DFT results

La4IrSe2S in P2/m was studied in r²SCAN+rVV10, where its λ at the reflectance dip equals 610 nm and its reflectance at the dip equals 20 %.

aluminium monosulfide in P6_3/mmc, #194 (in the GaS lattice) was studied in DFT-LDA, where its softest optical mode frequency at q = 0 (negative if unstable) equals 37.69 cm^-1.